Computed values

At the r2SCAN level, Zr4GaSi in I422, #97 shows a shear modulus of 78.0 GPa, a modulus of elasticity of 193 GPa, a Poisson ratio (ν) of 0.23, a D_calc of 6.44 g/cm3, a bulk modulus under hydrostatic loading of 120 GPa and a universal elastic anisotropy (AU) of 0.24.
At the r2SCAN+D4 level, CdI2-type hafnium ditelluride shows a shear modulus of 19 GPa and a modulus of elasticity of 45 GPa.